CaScAg2Pb2 [P-3m1] (on the lattice of CaScCu2Pb2) was studied in HSE06, where its lowest optical phonon at the zone centre (negative if imaginary) equals 60.19 cm⁻¹.
TiSc2CoO6 [#146] was studied in r²SCAN+U, where its mean phonon frequency (Co) equals 196 cm-1, its mean phonon frequency (Sc) equals 278 cm-1, its mean phonon frequency (Ti) equals 321 cm-1 and its mean phonon frequency (O) equals 431 cm-1.
Bi2Pd2Ba [#139] was studied in r²SCAN+rVV10, where its unscreened plasma energy of free electrons equals 4.40 eV, its least unscreened plasma energy over polarisations equals 4.34 eV, its lowest plasmon equals 11.24 eV, its plasmonic quality −ε1/ε2 at 633 nm equals 0.14, its sunlight absorbed by an opaque piece equals 49 % and its daylight through a 10 nm film equals 36 %.
Within r2SCAN, SnGa14Zn [#123] is found to have an interband ε2 (0.5 eV) of 153, an interband ε2 (0.75 eV) of 72, an interband ε2 (1 eV) of 60, an interband ε2 (1.25 eV) of 53, an interband ε2 (1.5 eV) of 50 and an interband ε2 (2 eV) of 17.
Within r²SCAN+U, MoTl2RbF6 [#14] is found to have a nearest neighbours (Mo–F) of 2.07 Å, a nearest neighbours (Tl–F) of 2.72 Å and a nearest neighbours (Rb–F) of 2.74 Å.
Within r²SCAN shifted to the HSE06 gap, In7GeIrO8 [F-43m] is found to have a refractive index at long wavelengths of 2.51, an electronic permittivity of 6.32, a refractive index at 589 nm of 2.68, an onset of direct absorption at 1 per μm of 1.46 eV, a calculated onset above band gap of 0.07 eV and an onset of direct absorption at 10 per μm of 2.74 eV.
PdBa3As2 [#62] was studied in r²SCAN+rVV10, where its distance to the next valence band equals 0.00 eV.
CuAg5S3 [#12] was studied in r2SCAN, where its density equals 6.48 g/cm³.